Simulation summary

At the a dielectric-dependent hybrid with spin–orbit coupling level, a BaGe₀.₅Zr₀.₅O₃/BaTiO₃ heterostructure on a (001) KTaO₃ substrate (remark: this method failed a lab check: barrier for electrons) shows an electron barrier from the first layer into the second of -2.427 eV. At the HSE06 with spin–orbit coupling level, an InP₀.₆₈₇₅As₀.₃₁₂₅/InP heterostructure on a (001) InP substrate shows an electron barrier from the first layer into the second of 0.148 eV, a hole barrier from the first layer into the second of 0.216 eV, a theoretical first layer's gap of 1.020 eV and a theoretical second layer's gap of 1.384 eV. At the HSE06 with spin–orbit coupling level, a ZnSe/Mg₀.₆₈₇₅Zn₀.₃₁₂₅Se heterostructure on a (110) GaAs substrate shows an electron barrier from the first layer into the second of 0.258 eV, a hole barrier from the first layer into the second of 0.429 eV, a theoretical first layer's gap of 2.318 eV and a theoretical second layer's gap of 3.005 eV. At the HSE06 with spin–orbit coupling level, Al0.25Ga0.75N/AlN on GaN(0001) shows an electron barrier from the first layer into the second of 1.10 eV, a theoretical first layer's gap of 3.68 eV and a theoretical second layer's gap of 5.08 eV. According to HSE06 with spin–orbit coupling, GaP0.8125Sb0.1875/Al0.875Ga0.125As0.5P0.25Sb0.25 on GaAs(001) has an electron barrier from the first layer into the second of -0.142 eV, a hole barrier from the first layer into the second of 0.117 eV, a theoretical first layer's gap of 1.46 eV and a theoretical second layer's gap of 1.44 eV. At the HSE06 with spin–orbit coupling level, an Al₀.₈₇₅Ga₀.₁₂₅P₀.₆₈₇₅Sb₀.₃₁₂₅/GaP₀.₉₃₇₅As₀.₀₆₂₅ heterostructure on a (001) AlAs₀.₄₃₇₅P₀.₅₆₂₅ substrate shows an electron barrier from the first layer into the second of 0.283 eV, a hole barrier from the first layer into the second of 0.408 eV, a theoretical first layer's gap of 1.21 eV and a theoretical second layer's gap of 1.90 eV. At the a dielectric-dependent hybrid with spin–orbit coupling level, a Pb₀.₅Ba₀.₅HfO₃/SrSnO₃ heterostructure on a (001) SrSnO₃ substrate (remark: this method failed a lab check: barrier for electrons) shows an electron barrier from the first layer into the second of -0.781 eV. According to a dielectric-dependent hybrid with spin–orbit coupling, LaAl0.5Sc0.5O3/NaTa0.5Sb0.5O3 on LaAl0.5Sc0.5O3(001) (remark: this method failed a lab check: barrier for electrons) has an electron barrier from the first layer into the second of -1.715 eV. At the HSE06 with spin–orbit coupling level, a CdTe₀.₈₇₅Se₀.₁₂₅/CdTe heterostructure on a (001) CdTe substrate shows an electron barrier from the first layer into the second of 0.154 eV, a hole barrier from the first layer into the second of -0.029 eV, a theoretical first layer's gap of 1.141 eV and a theoretical second layer's gap of 1.266 eV. At the HSE06 with spin–orbit coupling level, a Ge₀.₅₆₂₅Si₀.₄₃₇₅/Ge₀.₃₁₂₅Si₀.₆₈₇₅ heterostructure on a (001) Si substrate shows an electron barrier from the first layer into the second of -0.096 eV, a hole barrier from the first layer into the second of 0.258 eV, a theoretical first layer's gap of 0.733 eV and a theoretical second layer's gap of 0.896 eV. At the HSE06 with spin–orbit coupling level, MgS0.875Te0.125/InP on InP(110) (remark: this method failed a lab check: barrier for electrons) shows an electron barrier from the first layer into the second of -0.757 eV. According to HSE06 with spin–orbit coupling, a Ge₀.₉₆₈₇₅Si₀.₀₃₁₂₅/Si₀.₂₈₁₂₅Ge₀.₆₅₆₂₅Sn₀.₀₆₂₅ heterostructure on a (001) Si₀.₃₇₅Ge₀.₆₂₅ substrate has an electron barrier from the first layer into the second of -0.0952 eV, a hole barrier from the first layer into the second of 0.114 eV, a theoretical first layer's gap of 0.729 eV and a theoretical second layer's gap of 0.748 eV.